Computed values

Within PBEsol, Ba2 Bi1 Ir1 O6 (P-1, triclinic) is found to have a volume of the unit cell of 150.3 Å³, a number of formula units Z of 1 and a volume per atom of 15.03 Å³.

C1 Hf1 N1 Zr1 (I4_1md, tetragonal) was studied in PET-MAD-S 1.6 (machine-learned potential), where its volume of the conventional unit cell (16 atoms) equals 197.6 Å³.